Computed values

| Crystal | Space group | System | Functional | Remark | Magnetic moment [μB per atom] |
|---|---|---|---|---|---|
| orthorhombic ThCrS3 | Pnma | - | HISS | not the ground state | 0.80 |
| ε-FeSi | P213 | (001) surface, 6.6 Å film | r2SCAN | - | 0.90 |
| TiAgZn4 | P4/mmm | - | r2SCAN | - | 0.00 |
| NpSO5 | - | isolated sheet | PBEsol+U+D3(BJ) | - | 0.14 |